## ordered Ga0.25Al0.75P (P-43m), Si_Al
HSE06 results
(+/0) donor level above the valence band: 2.15 eV
(+/0) donor level below the conduction band: 0.16 eV

## monoclinic hafnium(IV) oxide, V_O-N_O associate
r2SCAN results
remark: the host may rearrange around N_O–v_O(+7); N_O–v_O(+7) may not be converged; N_O–v_O(+6) may not be converged
(7+/6+) transition level above the valence band: -0.49 eV